Simulation summary

Calculations on K3Au3Sb2 (R-3m) with DFT-r2SCAN yield a cell volume (hexagonal axes, 24 atoms) of 733.4 Å³ and a volume per atom of 30.56 Å³. Calculations on orthorhombic In3AlO6 (Cmc21, #36) with MACE-MPA-0 (machine-learned potential) yield a cell volume of 503.8 Å³, a number of formula units Z of 4 and a volume per atom of 12.59 Å³.